DFT results

We ran r2SCAN on Sc2Ti2O7 in C2/m and found that its ρ_calc is 3.43 g/cm3 and its cohesive energy (E_coh) is 6.95 eV/atom.

We ran PBE on YNi in Cmcm, No. 63 and found that its ρ_calc is 6.04 g/cm3, its energy relative to the most stable decomposition products is -47 meV per atom, its cohesive energy (E_coh) is 4.91 eV/atom and its DOS(EF) is 0.80 per eV per atom.

When LiHgZr2Te4 in P-3m1, No. 164 is calculated with r2SCAN, the ρ_calc is 6.31 g/cm3, the cohesive energy (E_coh) is 3.76 eV/atom and the DOS(EF) is 0.35 per eV per atom.

When Sr8NiSi in P4/nmm, No. 129 is calculated with r2SCAN, the ρ_calc is 2.86 g/cm3 and the cohesive energy (E_coh) is 2.51 eV/atom.

When CoCrO4 in I4_1md, No. 109 is calculated with r2SCAN, the ρ_calc is 5.42 g/cm3, the cohesive energy (E_coh) is 4.91 eV/atom and the DOS(EF) is 0.174 per eV per atom. When CoCrO4 (phase not stated) is measured, the density is 4 g/cm³ (298 K).

We ran r²SCAN+U on KCuNiF6 in P4_2/mmc, No. 131 and found that its ρ_calc is 3.92 g/cm3 and its energy relative to the most stable decomposition products is 10 meV per atom.

When NbBe4Al in Cmmm, No. 65 is calculated with r2SCAN, the ρ_calc is 4.00 g/cm3, the energy relative to the most stable decomposition products is 130 meV per atom, the cohesive energy (E_coh) is 4.36 eV/atom and the DOS(EF) is 0.28 per eV per atom.

When Na4FeO5 in I4, No. 79 is calculated with r²SCAN+U, the ρ_calc is 3.14 g/cm3.

When Ba2BiCoO6 in C2/m is calculated with r2SCAN, the ρ_calc is 7.27 g/cm3, the energy relative to the most stable decomposition products is 70 meV per atom and the cohesive energy (E_coh) is 4.76 eV/atom.

When RuCu2Al3 in P4/mmm, No. 123 is calculated with PBEsol, the ρ_calc is 6.559 g/cm3, the ⟨dNN⟩ is 2.555 Å, the lattice constant a is 3.012 Å, the lattice parameter c is 8.624 Å and the average of the 8 shortest interatomic distances from the Ru site is 2.539 Å.

When ZrV2H4 in I41/a is calculated with r2SCAN, the ρ_calc is 5.64 g/cm3, the cohesive energy (E_coh) is 3.86 eV/atom and the DOS(EF) is 0.47 per eV per atom.

We ran r²SCAN+U+rVV10 on KNiCl3 in I4/mcm, No. 140 and found that its ρ_calc is 3.10 g/cm3 and its energy relative to the most stable decomposition products is 33 meV per atom.

We ran r²SCAN+D4 on C5H2NBrCl4 in P1 (no spin) and found that its ρ_calc is 2.03 g/cm3.

When RbPaO3 in Pm-3m is calculated with r2SCAN, the ρ_calc is 7.19 g/cm3 and the cohesive energy (E_coh) is 6.49 eV/atom.

We ran r²SCAN+rVV10 on K2LuTe2Cl in P6_3/mmc, No. 194 and found that its ρ_calc is 4.58 g/cm3 and its cohesive energy (E_coh) is 3.91 eV/atom.

We ran PBE on β-Fe2O(PO4) and found that its ρ_calc is 4.03 g/cm3, its energy relative to the most stable decomposition products is -11 meV per atom, its cohesive energy (E_coh) is 5.27 eV/atom and its DOS(EF) is 0.12 per eV per atom. In the lab, Fe2O(PO4) (Pnma) shows a density of 4.18 g/cm³ (single crystal, direct density measurement).